First-principles data

With DFT-r2SCAN, we obtain for MgBa$_{4}$Sb$_{3}$O$_{12}$ (#229) a cell volume (40 atoms) of 564.4 Å³ and a volume per atom of 14.11 Å³.